PET-OMat-S (machine-learned potential) run on Co3ZnAl2 in P4/mmm finished: cell volume (Z = 1) = 70.03 Å³
HSE06+D3 run on S in P3221 finished: cell volume = 241.6 Å³, number of atoms in the cell = 9
PW91 run on TaGe in Cmmm finished: cell volume (4 atoms) = 78.68 Å³
revPBE run on CuGaSeTe in I212121 finished: cell volume (16 atoms) = 425.6 Å³
r2SCAN+D3(BJ) run on Ti2Pt3S3Se7 in P3m1 finished: cell volume (15 atoms) = 313.6 Å³
r2SCAN run on Ti2GeO2 in C2/m finished: cell volume = 487.6 Å³, number of atoms in the cell = 40
r2SCAN run on CoGa2 in Cmcm finished: cell volume = 484.0 Å³, number of formula units Z = 12
SCAN+rVV10 run on Cs3AlF6 in Fm-3m finished: cell volume (Z = 4) = 773.0 Å³
PET-OMat-S (machine-learned potential) run on Ni8SnAs2 in P-1 finished: cell volume (11 atoms) = 137.7 Å³
r2SCAN run on Co2SiP in C2/m finished: cell volume = 185.1 Å³, number of formula units Z = 4
r2SCAN run on MoAu in P21/m finished: cell volume (4 atoms) = 67.67 Å³
MACE-MPA-0 (machine-learned potential) run on FeSe in P63/mmc finished: cell volume = 64.12 Å³, number of atoms in the cell = 4